DFT results

PdPt<sub>7</sub> (Fm-3m), +0.75% (001) biaxial strain | PBEsol | V/N 15.0 Å3/atom
wurtzite-derived Mg<sub>2</sub>N<sub>3</sub>P, XPS Mg 2p signal, reference: magnesium, in space group 194 | r2SCAN | electron binding energy with the valence band edge E<sub>v</sub> taken as zero 48.84 eV | XPS chemical shift -0.66 eV | initial-state CLS -2.52 eV | screening contribution to the core-level shift 1.86 eV